Computed values

Task: estimate the r2SCAN+rVV10 with HSE06 band edges result for P212121 BaGeO3(001) on R-3m KTbS2(10-14) (remark: 4f levels left out).
Answer: valence band step from the substrate to the film -2.25 eV and conduction band step from the substrate to the film 0.116 eV

Q: What does r2SCAN+rVV10 give for Sr₅As₂OSe in Cmc2₁, no. 36?
A: The hole effective mass along a is 0.17 m_e, the m*_h,∥c is 1.6 m_e and the b-axis hole effective mass is 5.0 m_e.

Task: estimate the r2SCAN+rVV10 with HSE06 band edges result for interstitial Zn in CdZn3Se4 in P-4m2 (remark: further charges may be stable).
Answer: emission linewidth at 300 K for hole capture by the 0 charge state 0.37 eV

Task: estimate the r2SCAN+rVV10 result for HgCdTe₂ in I4̄2d, no. 122.
Answer: splitting of the top two valence bands 0.00 eV

Q: What does r²SCAN give for Mg₃TiRh₄ in R3̄m, no. 166?
A: The lattice parameter along the a axis is 4.365 Å, the cell parameter along the c axis is 21.25 Å, the volumetric mass density is 7.562 g/cm³ and the average nearest-neighbor distance is 2.624 Å.

Q: What does PBEsol give for Li₂AgBiBr₆ in R3, no. 146 (+2% biaxial strain in the (0001) plane)?
A: The static k value is 15.

Task: estimate the r2SCAN+rVV10 result for Rb₃CeBi₂Te₆ in C2/m, no. 12.
Answer: n-type DOS effective mass 11 m_e, effective density of states at the conduction band edge at 300 K 8.6e+20 per cm³, E(next same-spin CB) − E(lowest CB) 0.00 eV, m*_DOS,h 19 m_e, effective DOS N_v (T = 300 K) 2e+21 per cm³ and E(VB) − E(VB−1) in the spin channel of the valence-band maximum 0.97 eV

Q: What does r2SCAN+U give for A-site-ordered perovskite LaMn₃Cr₄O₁₂?
A: The EFG asymmetry (Cr) is 0.00, the magnitude of the Cr quadrupole coupling constant is 0.454 MHz, the highest pure quadrupole resonance frequency of chromium is 0.227 MHz, the electric field gradient V_zz at O is -5.53 ×10²¹ V/m², the EFG asymmetry (O) is 0.08 and the magnitude of the O quadrupole coupling constant is 3.42 MHz.